First-principles data

NaLi3Rh2O6 (C2/m) / r2SCAN meta-GGA / formation energy relative to the convex hull 16 meV/atom / cohesive energy 4.34 eV/atom / DOS(EF) 0.30 per eV per atom / Sommerfeld parameter γ from the bare DOS at EF 8.4 mJ/(mol K²) / calculated density 5.03 g/cc
hexagonal Zr3NiPtCuAl3 (P-6, hexagonal) / r2SCAN meta-GGA / formation energy relative to the convex hull 0.0 meV/atom / cohesive energy 5.45 eV/atom / DOS(EF) 0.40 per eV per atom / Sommerfeld parameter γ from the bare DOS at EF 8.55 mJ/(mol K²) / calculated density 7.43 g/cc / spin-orbit-corrected formation energy per atom -0.780 eV/atom
Ca3Cu7Ag2 (R-3m) / r2SCAN meta-GGA / formation energy relative to the convex hull 67 meV/atom / cohesive energy 3.37 eV/atom / DOS(EF) 0.34 per eV per atom / Sommerfeld parameter γ from the bare DOS at EF 9.6 mJ/(mol K²) / calculated density 6.38 g/cc
cubic Sr2TiIrO6 (Fm-3m, cubic) / r2SCAN meta-GGA / formation energy relative to the convex hull 0.0 meV/atom / cohesive energy 5.90 eV/atom / DOS(EF) 0.27 per eV per atom / Sommerfeld parameter γ from the bare DOS at EF 6.5 mJ/(mol K²) / calculated density 7.03 g/cc / spin-orbit-corrected formation energy per atom -2.673 eV/atom
monoclinic Pr2Sm3NpN6 (C2/m, monoclinic) / r2SCAN meta-GGA / formation energy relative to the convex hull 0.0 meV/atom / DOS(EF) 0.19 per eV per atom / Sommerfeld parameter γ from the bare DOS at EF 5.3 mJ/(mol K²) / calculated density 8.90 g/cc / μ_net without 4f moments 0.00 μB per formula unit / spin-orbit-corrected formation energy per atom -1.646 eV/atom
monoclinic Ba6MgIn3 (P21/m, monoclinic) / r2SCAN meta-GGA / formation energy relative to the convex hull 68 meV/atom / cohesive energy 2.46 eV/atom / DOS(EF) 0.75 per eV per atom / Sommerfeld parameter γ from the bare DOS at EF 17.6 mJ/(mol K²) / calculated density 4.69 g/cc
rhombohedral ScNiRu2Ga4 (R-3m, rhombohedral) / r2SCAN meta-GGA / formation energy relative to the convex hull 110 meV/atom / cohesive energy 4.50 eV/atom / DOS(EF) 0.31 per eV per atom / Sommerfeld parameter γ from the bare DOS at EF 5.76 mJ/(mol K²) / calculated density 8.32 g/cc
tetragonal Ca2Pt4Zn3Ga (P-4m2, tetragonal) / r2SCAN meta-GGA / formation energy relative to the convex hull 38 meV/atom / cohesive energy 4.22 eV/atom / DOS(EF) 0.33 per eV per atom / Sommerfeld parameter γ from the bare DOS at EF 7.7 mJ/(mol K²) / calculated density 10.12 g/cc / spin-orbit-corrected formation energy per atom -0.777 eV/atom